First-principles data

## AlPO₄ (Fmmm)
r²SCAN results
computed E_gap: 2.64 eV
experiment: AlPO4 (phase not stated): optical gap 8.1 eV